rhombohedral Ni2Y3 in R-3; r2SCAN meta-GGA; mean Bader basin volume (Y) 19.5 Å³; mean Bader basin volume (Ni) 26.6 Å³
wurtzite BeO in P6_3mc, fluorine-on-oxygen substitution adjacent to a boron-on-beryllium substitution; r2SCAN meta-GGA (remark: B_Be–F_O can rearrange into a lower defect); transition level above valence band (+2/+1) 5.02 eV; transition level above valence band (+1/0) 5.49 eV; transition level above valence band (0/-1) 6.78 eV; transition level above valence band (-1/-2) 7.00 eV
cubic VRbN2 in Fd-3m; vdW-DF3-opt1; formation energy -0.99 eV per atom
NaSi2N3 in Cmc21, gap: HSE06; the Bethe-Salpeter equation (on r2SCAN's bands); binding energy of the lowest singlet exciton by the Bethe-Salpeter equation 0.367 eV; separation of the lowest singlet from the first that isn't dark 0.000 meV